Computed values

crystal; space group; theory; cell volume (4 atoms) [Å³]
krypton; Fm-3m, no. 225; r2SCAN+D3(BJ); 185.2